Simulation summary

## CaMg2N2 (P-3m1)
PBEsol on HSE06 bands + spin-orbit coupling results
electron mobility at 300 K (mean over directions): 346.4 cm²/(V s)
electron mobility at 300 K (in the basal plane): 313.8 cm²/(V s)
electron mobility at 300 K (along c): 411.7 cm²/(V s)
electron mobility at 300 K (along the stress): 411.7 cm²/(V s)
electron mobility at 300 K (across the stress, on average): 313.8 cm²/(V s)

## cubic Cd$_4$Al$_6$MoO$_{16}$ (#217)
r2SCAN results
electrons per atom (filled shells, O 2p): 5.2
band centre from the valence band top (filled shells, O 2p): -1.73 eV

## monoclinic TlMnSbSe$_3$ (#11)
r²SCAN+rVV10 results
magnetic moment: 0.0 μB per atom

## triclinic Co$_3$Cr$_4$(PO$_4$)$_6$ (#2)
r²SCAN+rVV10 results
density: 4.02 g/cm³
energy above competing phases: -11 meV/atom
cohesive energy: 5.52 eV/atom

## orthorhombic ZrSnO$_4$ (#65)
r2SCAN results
electronic permittivity: 4.32
lowest optical vibration at Γ: 125 cm⁻¹
highest vibration at Γ, with the longitudinal shift: 764 cm⁻¹
mean frequency of the polar vibrations: 266 cm⁻¹

## orthorhombic IrAsS (#29), temperature: 300
Boltzmann equation in r²SCAN+rVV10 results
mean lattice thermal conductivity in r2SCAN with dispersion forces at 300 K: 38.8 W/(m K)
lattice thermal conductivity in its worst direction at 300 K by the Boltzmann equation in r2SCAN: 36.65 W/(m K)
ratio of the best direction's lattice thermal conductivity to the worst's at 300 K by the Boltzmann equation in r2SCAN: 1.11
mean width of the phonons, as a share of their frequency, at 300 K by the Boltzmann equation in r2SCAN: 0.20 %
share of the lattice thermal conductivity that is tunnelling between modes at 300 K by the Boltzmann equation in r2SCAN: 0.13 %

## cubic Ba$_2$SrWO$_6$ (#201)
r2SCAN results
nearest neighbours (W–O): 1.93 Å
nearest neighbours (Sr–O): 2.42 Å
nearest neighbours (Ba–O): 2.75 Å

## AgIr2Cu (P4/mmm)
PET-OMat-S (machine-learned potential) results
bulk modulus: 190 GPa

## monoclinic C$_5$H$_4$N$_4$O (#14)
HSE06 results
calculated band gap: 4.2 eV

## trigonal Ir$_3$Si$_2$ (#164)
LDA (VWN) results
density of states within about 0.2 eV of the Fermi level: 0.208 states/eV per atom

## tetragonal Sc$_4$Pt$_5$Ag (#123)
r2SCAN results
states at the Fermi level per eV per atom of its element (Sc 3d): 0.39
states at the Fermi level per eV per atom of its element (Pt 5d): 0.15
states at the Fermi level per eV per atom of its element (Ag 4d): 0.021

## orthorhombic Ba$_3$Al$_2$P$_4$ (#62)
r²SCAN+rVV10 results
electron mass (along a): 0.64 m_e
electron mass (along b): 1.2 m_e
electron mass (along c): 2.6 m_e